{"compound": "Ba5Bi2O2", "space_group": "P4/mmm", "method": "r2SCAN", "volume of the conventional unit cell (Z = 1) [Å³]": 309.9}
{"compound": "Ru2In3Pb", "space_group": "Fmmm", "method": "r2SCAN+SOC", "conventional cell volume [Å³]": 517.3, "number of atoms in the cell": 24, "volume per atom [Å³]": 21.56}
{"compound": "Cs2AgGaF6", "space_group": "Fm-3m", "method": "r2SCAN", "unit cell volume [Å³]": 680.0, "number of formula units Z": 4}
{"compound": "KVO2(SeO3)", "space_group": "P21/c", "method": "r2SCAN", "unit cell volume (Z = 4) [Å³]": 583.7}
{"compound": "GdSi", "space_group": "Pnma", "method": "RPBE", "volume of the unit cell [Å³]": 183.1, "number of atoms in the cell": 8}
{"compound": "Li2SrGeS4", "space_group": "I-42m", "method": "PET-OMat-S (machine-learned potential)", "cell volume (Z = 2) [Å³]": 342.5, "volume per atom [Å³]": 21.41}
{"compound": "KFe2Se3", "space_group": "Cmcm", "method": "PET-OMat-S (machine-learned potential)", "conventional cell volume (24 atoms) [Å³]": 606.1}
{"compound": "Ca2OsH7", "space_group": "Fmm2", "method": "r2SCAN", "volume of the conventional unit cell (Z = 4) [Å³]": 414.8}
{"compound": "In2Te2Se", "space_group": "I41md", "method": "r2SCAN+rVV10", "volume of the conventional unit cell (20 atoms) [Å³]": 800.2, "volume per atom [Å³]": 40.01}
{"compound": "Fe3Co3Mg2C2", "space_group": "P4mm", "method": "PBEsol", "cell volume (Z = 1) [Å³]": 105.8}
{"compound": "MoAlB MAB phase", "space_group": "Cmcm", "method": "r2SCAN", "cell volume (12 atoms) [Å³]": 138.6, "volume per atom [Å³]": 11.55}
{"compound": "NaUO2Br2", "space_group": "Amm2", "method": "r2SCAN+U", "unit cell volume (12 atoms) [Å³]": 307.6, "volume per atom [Å³]": 25.63}